Simulation summary

According to r2SCAN+rVV10, Ba$_5$CdZn$_2$ (space group I4/mcm) has a shear modulus μ of 7 GPa and an E of 19 GPa.
According to r2SCAN, orthorhombic antiperovskite Ba$_3$SiO (001) (7.4 Å thick) has a surface ionization potential of 1.77 eV.
According to r2SCAN, Fe5Sn (space group C2/m) has a logarithmic volume derivative of the magnetic moment of 0.58 and a bulk modulus of 154 GPa.
At the r2SCAN level, Zr$_2$TaAg (space group Pmmm) shows a formation energy per atom of 0.02 eV/atom.
According to r2SCAN, Mn3Co5 (space group Cmmm) has a CIELAB lightness of 78, an a* value of 8, a CIELAB b* of 3 and a C* value in CIELAB color space of 8.
According to r2SCAN+rVV10, KBaHI$_2$ (space group P4/nmm) has a calculated band gap of 3.51 eV.
According to HSE06, BaCdAsF (space group P4/nmm) has a calculated direct gap E$_g$^dir of 1.65 eV and a calculated band gap with SOC of 1.56 eV.
At the r2SCAN+rVV10 with HSE06 band edges level, Cd vacancy in MgCd4S5 (space group I-4) (in the growth that favours it most) (remark: further charges may be stable) shows an E$_{form}$ (E$_F$ at midgap) of 2.34 eV.
According to r2SCAN0, MgZnSnO$_4$ (space group Cm) has a strong-absorption onset (α = 10 μm⁻¹) of 5.646 eV, a 589 nm reflectivity of 7.098 %, a RI at 589 nm of 1.726, an extinction coefficient κ (λ = 589 nm) of 0.000, a RI at 193 nm of 1.944 and an extinction coefficient κ (λ = 193 nm) of 0.245.
At the r2SCAN level, La$_4$Mg$_3$Rh$_2$ (space group P2/m) shows a C$_{abs}$/V of a small sphere in water (400–700 nm) of 21 μm²/μm³ and a C$_{abs}$/V of a small sphere in water (700–1350 nm) of 5.9 μm²/μm³.
According to r2SCAN, SrMg$_3$Ag (space group P2$_1$/m) has a density of states at the Fermi energy of 0.52 per eV per atom.
At the vdW-DF3-opt2 level, Cd$_4$BeTe$_5$ (space group I$\bar{4}$) shows a mass density of 5.71 g/cm3 and an E$_{hull}$ (compound itself excluded from the hull) of 11 meV per atom.
At the r2SCAN+rVV10 level, C$_{14}$H$_{17}$FO$_4$ (space group P$\bar{1}$) shows an electron effective mass m* of 5.20 m₀.
According to r2SCAN, a FeB$_4$/c-BN(110) Schottky contact has an interfacial energy of 4.54 J m-2.
At the r2SCAN level, CsNpOsO$_6$ (space group Imma) shows a distance to the convex hull of 0.0 meV per atom, a cohesion energy of 5.57 eV/atom, a mass density of 7.30 g/cm3 and a DFT+SOC formation energy of -2.245 eV/atom.
At the r2SCAN+rVV10 level, a PtAl(100) [P2$_1$3]/AgInS$_2$(110) [I$\bar{4}$2d] junction (remark: this method failed a lab check: work of separation) shows an interface separation energy of 1.30 J m-2.
At the r2SCAN+rVV10 level, KZr$_2$Se$_6$ (space group Immm) shows a formation energy per atom of -1.37 eV/atom.
At the r2SCAN level, Nb2Ni3Se8 (space group Pbam) shows an electron density-of-states effective mass of 0.68 m₀, an effective conduction band density of states (300 K) of 1.4e+19 cm⁻³, an energy separation between the two lowest conduction bands of 0.08 eV, an effective hole mass of 1.6 m₀, a valence-band density-of-states effective mass of 3.4 m₀ and an effective density of states for holes at room temperature of 1.6e+20 cm⁻³.
According to r2SCAN, InNbO$_4$ (space group Pnc2) (T/K = 300) has a cubic anharmonicity of the forces at classical thermal amplitudes as a percentage of the harmonic term of 14, a % of heat-carrying phonon scattering from 4ph processes of 3 and a wave-like tunneling share of κ$_L$ in percent of 4.
According to r2SCAN+rVV10, C8H14N4NiO8 (space group C2/c) has an electron effective mass m* of 6.40 m₀.
At the PBEsol level, perovskite MnTiO$_3$ (remark: not the ground state) shows a maximum atom-resolved spin moment of 3.948 μB. Measurements on MnTiO3 (trigonal, R-3) find an ordered moment of 4.55 μB (for Mn, 4.2 K).
At the r2SCAN level, La$_{11}$Ag$_4$Al$_9$ (space group Cmmm) shows a mean atomic volume of 26.7 Å3/atom.
According to r2SCAN+rVV10, GeS2 (space group P42/nmc) has a bulk modulus B of 35 GPa. As measured, GeS2 (amorphous) has a bulk modulus of 13.5 GPa.
According to HSE06, antisite silicon on the copper sublattice in La$_3$CuSiS$_7$ (space group P6$_3$) has a charge-state transition level (3+/2+) referenced to the VBM of 0.90 eV, a charge-state transition level (3+/2+) under the CBM of 1.77 eV, a charge-state transition level (2+/+) referenced to the VBM of 1.55 eV and a charge-state transition level (2+/+) under the CBM of 1.12 eV.